formula & space group & functional & result \\
\hline
Bi3SbTe6 & R-3m & r2SCAN+rVV10 & volume of the unit cell (hexagonal axes, Z = 6) 2071 Å³; volume per atom 34.51 Å³ \\
CrRu2ZnN & P4/mmm, No. 123 & PBEsol & volume of the conventional unit cell (5 atoms) 60.04 Å³; volume per atom 12.01 Å³ \\